FeTcO3 (space group Pnma) by r2SCAN+U → unit cell volume 211.0 Å³, number of atoms in the cell 20
cubic perovskite cesium magnesium chloride by DFT (PBEsol) → unit cell volume 127.3 Å³, number of formula units Z 1, volume per atom 25.46 Å³
MoW (space group P4/mmm, No. 123) by r2SCAN+rVV10 → unit cell volume 32.23 Å³, number of formula units Z 1
Si2CGe (space group P3m1) by GFN1-xTB (tight binding) → unit cell volume 66.45 Å³, number of atoms in the cell 4
MnRhAu2 (space group P4/mmm, No. 123) by r2SCAN meta-GGA → unit cell volume (Z = 1) 63.12 Å³
In4Sb3Bi (space group P-43m, No. 215) by MACE-MPA-0 (machine-learned potential) → unit cell volume 295.1 Å³, number of formula units Z 1
cubic perovskite CsYbCl3 (space group Pm-3m, No. 221) by M06-SX → unit cell volume 154.6 Å³, number of formula units Z 1, volume per atom 30.91 Å³
Sc4NiPt2Zn (space group R-3m, No. 166) by r2SCAN meta-GGA → unit cell volume (hexagonal axes, 24 atoms) 416.2 Å³
Ba2ZnWO6 (barium zinc tungstate) (space group Fm-3m, No. 225) by PET-OMAD-S (machine-learned potential) → unit cell volume 530.8 Å³, number of atoms in the cell 40, volume per atom 13.27 Å³
Al2SnO5 (space group Pnnm, No. 58) by r2SCAN meta-GGA → unit cell volume (Z = 4) 400.0 Å³
MnPd3Ga2 (space group P4/mmm, No. 123) by r2SCAN meta-GGA → unit cell volume 87.89 Å³, number of formula units Z 1, volume per atom 14.65 Å³
Au2ZnGeS4 (space group Pmn21, No. 31) by r2SCAN meta-GGA → unit cell volume 349.0 Å³, number of atoms in the cell 16, volume per atom 21.81 Å³
Zr10Al3Sb3 (space group P-62m, No. 189) by SevenNet-l3i5 (machine-learned potential) → unit cell volume 349.9 Å³, number of atoms in the cell 16, volume per atom 21.87 Å³
Cr3Se4 (space group R-3, No. 148) by SevenNet-0 (machine-learned potential) → unit cell volume (hexagonal axes) 907.9 Å³, number of atoms in the cell 42
Ni2TaAl3 (space group Cmmm, No. 65) by HISS → unit cell volume (Z = 2) 161.6 Å³
Mg2Be4CO4 (space group I4/mmm, No. 139) by r2SCAN meta-GGA → unit cell volume 179.7 Å³, number of atoms in the cell 22